Simulation summary

According to r²SCAN, interstitial Si in CaCu6O8 [Fm-3m] has a binding energy of one added Si atom of 5.65 eV, a volume that one added Si atom takes up of 43.4 Å³ and a change of the cell's net moment with one Si atom added of -1.63 μB.